Calculated properties

compound & space group & method & result \\
\hline
Cd3HgZn3S7 & R3m & Stillinger-Weber (force field) & volume of the unit cell (hexagonal axes) 947.3 Å³; number of formula units Z 3 \\
Zr2Ni2InSb & I-42d & PBEsol & volume of the unit cell (Z = 4) 446.3 Å³; volume per atom 18.60 Å³ \\
Ba2AuO4 & I4/mmm & PBEsol & volume of the unit cell 223.7 Å³; number of formula units Z 2 \\
GdYO2F2 & C2/m & PBEsol & volume of the unit cell (24 atoms) 317.6 Å³; volume per atom 13.23 Å³ \\
In2S3 & Pnma & rev-vdW-DF2 & volume of the unit cell 510.5 Å³; number of formula units Z 4 \\
delafossite CoPdO2 & - & vdW-DF-cx & volume of the unit cell (hexagonal axes, 12 atoms) 122.5 Å³ \\
Bi2TeO6 & Aea2 & PBEsol & volume of the unit cell (36 atoms) 487.0 Å³ \\
KTaO3 & Pm-3m & LDA & volume of the unit cell 61.46 Å³; number of atoms in the cell 5; volume per atom 12.29 Å³ \\
Dy7O9F3 & R3 & r2SCAN & volume of the unit cell (hexagonal axes) 806.0 Å³; number of atoms in the cell 57 \\
VWMoSi6 & Fmm2 & PET-MAD-S 1.6 (machine-learned potential) & volume of the unit cell 468.0 Å³; number of formula units Z 4; volume per atom 13.00 Å³ \\
SiGeO4 & P21 & rSCAN & volume of the unit cell 184.0 Å³; number of formula units Z 2 \\
Sr2AuIn3 & Cm & PET-OMat-S (machine-learned potential) & volume of the unit cell (12 atoms) 347.1 Å³ \\
Al2S2Te & I41md & TPSS & volume of the unit cell 518.2 Å³; number of atoms in the cell 20; volume per atom 25.91 Å³ \\
ZrCo3Al2 & P4/mmm & PBEsol & volume of the unit cell (Z = 1) 75.81 Å³ \\
MgZnTeSe & R3m & HSE06 & volume of the unit cell (hexagonal axes) 1665 Å³; number of formula units Z 15; volume per atom 27.75 Å³ \\
Ga4PBi3 & P-43m & r2SCAN & volume of the unit cell (8 atoms) 229.2 Å³; volume per atom 28.65 Å³ \\